Simulation summary

When Sr3Ge2B6O16 in P-1 is calculated with DFT (r2SCAN), the elastic modulus c45 is -14.3 GPa, the elastic modulus c46 is 5.9 GPa and the elastic modulus c56 is 2.3 GPa.
We ran r2SCAN+rVV10 with HSE06 band edges on a vacancy on the Se sublattice in trigonal Ra2SrSe3 in P-3m1 (Wyckoff position 2d (1/3, 2/3, 0.85)) (remark: further charges may be stable) and found that its ZPL energy for hole capture by the +1 charge state is 1.55 eV, its E_rel (h⁺ capture at q = +1) is 0.59 eV, its mean energy of the phonons coupled to hole capture by a centre of charge +1 is 15 meV, its lower-bound Huang-Rhys factor for capture of a hole by the defect with charge +1 is 40.3, its classical activation energy for non-radiative capture of a hole by the defect with charge +1 is 0.39 eV and its luminescence band maximum for radiative capture of a hole by the defect with charge +1 is 0.96 eV.
When Al on Be's site in BeTe in F-43m (in the growth that favours it most) is calculated with r2SCAN with HSE06 band edges, the formation energy with the Fermi level at midgap is 0.67 eV.
When monoclinic BiCdSe2I in C2/m (300 K) is calculated with r2SCAN+rVV10, the phonon frequency below which 50% of the heat is carried is 26 cm-1 and the phonon frequency below which 90% of the heat is carried is 87 cm-1.
When triclinic C15H9I2N in P-1 is calculated with r2SCAN+rVV10, the closest C–H contact distance is 1.08 Å, the closest C–N contact distance is 1.30 Å, the first-neighbor distance r(C–C) is 1.37 Å and the closest C–I contact distance is 2.11 Å.
When monoclinic C14H17FN2O2S in P2_1 is calculated with r2SCAN+rVV10 shifted to the HSE06 gap, the lowest photon energy with direct absorption coefficient α_dir ≥ 1 μm⁻¹ is 4.32 eV, the theoretical absorption edge offset above E_g is 0.07 eV, the lowest photon energy with direct absorption coefficient α_dir ≥ 10 μm⁻¹ is 4.41 eV, the absorption coefficient at 589 nm from direct transitions is 0.00 per μm and the ideal solar conversion efficiency of a 0.5 micron thick PV cell without phonon-assisted absorption is 0.0 %.
When a neutral vacancy on the O sublattice in C12A7 electride (Ca6Al7O16) (O-rich) is calculated with DFT (r2SCAN), the E_form is 6.34 eV.
We ran r2SCAN+U on rhombohedral MnCrTi(PO4)3 in R3c (600 K) and found that its frequency at 50% cumulative lattice thermal conductivity for 100 nm grains is 71 cm-1 and its frequency at 90% cumulative lattice thermal conductivity for 100 nm grains is 286 cm-1.
We ran r2SCAN with HSE06's shift on amorphous Ge–As–Se (16 at.% Ge, 19 at.% As and 65 at.% Se) (remark: a learned potential made the glass) and found that its refractive index at a wavelength of 1550 nm is 2.548.
When orthorhombic Mn2Co3Al in Cmmm is calculated with MACE-MPA-0 (machine-learned potential), the lowest zone-center optical phonon frequency (negative if imaginary) is 127.5 cm-1.
We ran DFT (r2SCAN) on monoclinic Sr2Pt2In3Sn in Cm and found that its Re ε_r at 633 nm wavelength is -0.38 and its optical dielectric constant (imaginary part, 633 nm) is 15.
We ran G0W0+BSE on rhombohedral IrAlF6 in R-3 and found that its lowest dipole-allowed exciton energy is 6.103 eV.
We ran r2SCAN+rVV10 on C15H10BrFO2S in P-1 and found that its average Bader volume of C is 10.4 Å^3, its average Bader volume of H is 6.5 Å^3, its average Bader volume of O is 15.0 Å^3, its average Bader volume of S is 15.9 Å^3, its average Bader volume of Br is 34.8 Å^3 and its average Bader volume of F is 13.7 Å^3.
When hexagonal Fe6SnSb in P-6m2 (double counting: fixed, bands: r2scan, kelvin: 300) is calculated with r2SCAN+DMFT at 300 K with a fixed double counting, paramagnetic, the DMFT spectral gap in the paramagnetic state is 0.0 eV, the largest long-lived local moment along one axis in paramagnetic DMFT is 1.79 Bohr magnetons and the maximum instantaneous local moment along a single axis (DMFT) is 2.36 Bohr magnetons.
We ran DD-PBE0 on ZnTe in F-43m (+2.25% shear strain between [110] and [001]) and found that its theoretical band-gap energy is 1.75 eV. In experiments on unstrained ZnTe (cubic, F-43m), the band gap is 2.28 eV (300 K, direct).
When tetragonal BaMnAsF(101) in P4/nmm (As termination above MnF, from the bulk band edges) is calculated with hybrid DFT (HSE06), the surface EA is 2.82 eV.
We ran hybrid DFT (HSE06) on cubic Cs4CaMn3Cl12 in Im-3m and found that its maximum absolute site-projected moment within Mn spheres is 4.46 Bohr magnetons.
We ran DFT (r2SCAN) on recoil-free γ-ray resonance absorption by tin-119 in triclinic Li4Cr3Sn2V3O16 in P1 and found that its mean isomer shift δ with respect to CaSnO3 or SnO2 is 0.25 mm/s.
When a vacancy on the Te sublattice in tetragonal ordered Cd0.75Zn0.25Te in I-42m (at the defect's most favorable μ limit) is calculated with r2SCAN+rVV10 with HSE06 band edges, the formation energy E_f of the defect with charge +2 for a Fermi level at the top of the valence band is 0.32 eV, the formation energy E_f of the defect with charge +1 for a Fermi level at the top of the valence band is 1.48 eV, the formation energy E_f of the defect with charge 0 for a Fermi level at the top of the valence band is 1.72 eV, the formation energy E_f of the defect with charge -1 for a Fermi level at the top of the valence band is 3.39 eV, the formation energy E_f of the defect with charge -2 for a Fermi level at the top of the valence band is 4.78 eV and the formation energy E_f of the defect with charge -3 for a Fermi level at the top of the valence band is 7.34 eV.
When trigonal La2Pd4GaSn in P-3m1 is calculated with DFT (r2SCAN), the Re ε_r at 633 nm wavelength is -3.0 and the optical dielectric constant (imaginary part, 633 nm) is 8.0.
When orthorhombic Ga4AlInN6 in Cmmm (uniaxial strain ε = +1.6% along [001]) is calculated with DFT (PBEsol), the lowest zone-center optical phonon frequency (negative if imaginary) is -86.27 cm-1.
When YCrI6 in C2 is calculated with r2SCAN+U+rVV10, the hull distance is 28 meV atom⁻¹, the crystal density is 4.86 g/cm3 and the ΔE_f with SOC is -1.051 eV per atom.
We ran DFT (r2SCAN) on cubic MnRh2S4 in Fd-3m (300 K) and found that its phonon thermal conductivity is 29 W/m-K, its isotopically pure lattice thermal conductivity is 29 W/m-K, its κ_lat (grain size 100 nm) is 9.9 W/m-K, its lattice thermal diffusivity is 14 mm²/s, its C_V/V is 2.03 MJ/(m³ K) and its heat-capacity-weighted mean anharmonic linewidth relative to frequency (%) is 0.53.
We ran r2SCAN+rVV10 shifted to the HSE06 gap on triclinic C18H13N3O3 in P-1 and found that its RI (long-wavelength limit) is 2.13, its high-frequency dielectric constant is 4.55, its long-wavelength refractive-index anisotropy is 1.120, its optical birefringence at 589 nm is 4.095 and its lowest photon energy with direct absorption coefficient α_dir ≥ 1 μm⁻¹ is 1.94 eV.